{"compound": "In₅Sb₃S₃", "space_group": "Pmm2, no. 25", "method": "the Bethe-Salpeter equation for an X-ray absorption spectrum (on r2SCAN's bands)", "remark": "at one of S's 2 sites", "BSE absorption cross-section at the first S K-edge peak [Mb]": 0.33}